We ran r2SCAN on a (101) slab of BaZn12 (I4/mmm) (remark: on the first side of (101), next to Ba and Zn) and found that its r²SCAN co-adsorption energy of adjacent H2O fragments is -0.56 eV.